{"compound": "RbTlRhCl6", "space_group": "P312", "method": "r2SCAN+rVV10 shifted to the HSE06 gap", "direct absorption onset at α = 10 μm⁻¹ [eV]": 0.92, "ideal solar cell efficiency η (thickness L = 0.5 μm, direct absorption) [%]": 9.6}